Calculated properties

r2SCAN meta-GGA run on tetragonal In1 Nb2 Ti3 (space group #123) finished: electrons per atom (filled shells, In 5p) = 2.5, band centre from the Fermi level (filled shells, In 5p) = -2.61 eV
r²SCAN+U run on Li4PbCu3F12 (space group Im-3) finished: electrons per atom (filled shells, Pb 6s) = 1.9, band centre from the valence band top (filled shells, Pb 6s) = -4.19 eV, electrons per atom (filled shells, Pb 6p) = 0.7, band centre from the valence band top (filled shells, Pb 6p) = -3.31 eV, electrons per atom (filled shells, Cu 3d) = 9.1, band centre from the valence band top (filled shells, Cu 3d) = -2.69 eV
r2SCAN meta-GGA run on La6Zn5Sn (space group Cmmm) finished: electrons per atom (filled shells, Sn 5s) = 1.4, band centre from the Fermi level (filled shells, Sn 5s) = -7.17 eV, electrons per atom (filled shells, Sn 5p) = 2.9, band centre from the Fermi level (filled shells, Sn 5p) = -1.70 eV
r²SCAN+rVV10 run on tetragonal Ba1 Pd2 Sb2 (space group #139) finished: electrons per atom (filled shells, Sb 5p) = 3.7, band centre from the Fermi level (filled shells, Sb 5p) = -3.16 eV
r²SCAN+rVV10 run on monoclinic C9H13ClCuN2O3 (space group #4) finished: electrons per atom (filled shells, C 2p) = 2.7, band centre from the valence band top (filled shells, C 2p) = -5.58 eV, electrons per atom (filled shells, O 2p) = 4.8, band centre from the valence band top (filled shells, O 2p) = -4.55 eV, electrons per atom (filled shells, Cl 3p) = 5.7, band centre from the valence band top (filled shells, Cl 3p) = -2.03 eV
r2SCAN meta-GGA run on tetragonal As1 La2 P3 Rh4 (space group #115) finished: electrons per atom (filled shells, La 5d) = 2.2, electrons per atom (filled shells, La 4f) = 0.2, band centre from the Fermi level (filled shells, La 4f) = -2.15 eV, electrons per atom (filled shells, Rh 4d) = 8.3, band centre from the Fermi level (filled shells, Rh 4d) = -3.14 eV, electrons per atom (filled shells, As 4s) = 1.5
r2SCAN meta-GGA run on tetragonal Al2 In1 Rh3 (space group #123) finished: electrons per atom (filled shells, Rh 4d) = 8.5, band centre from the Fermi level (filled shells, Rh 4d) = -2.92 eV, electrons per atom (filled shells, In 5s) = 0.9, band centre from the Fermi level (filled shells, In 5s) = -7.10 eV, electrons per atom (filled shells, In 5p) = 2.0, band centre from the Fermi level (filled shells, In 5p) = -4.27 eV
r2SCAN meta-GGA run on orthorhombic SrSnO3 (space group Pnma) finished: electrons per atom (filled shells, Sn 5s) = 0.6, band centre from the valence band top (filled shells, Sn 5s) = -6.47 eV, electrons per atom (filled shells, Sn 5p) = 0.9, band centre from the valence band top (filled shells, Sn 5p) = -3.59 eV, electrons per atom (filled shells, O 2p) = 5.2, band centre from the valence band top (filled shells, O 2p) = -1.64 eV